Simulation summary

We ran DFT-r2SCAN on CrMoB2 (I4_1md, no. 109) and found that its magnetic moment is 0.00 μB per formula unit. When Pb2Y (Cmcm, no. 63) is calculated with DFT-PBE, the magnetic moment is 0.00 μB per formula unit.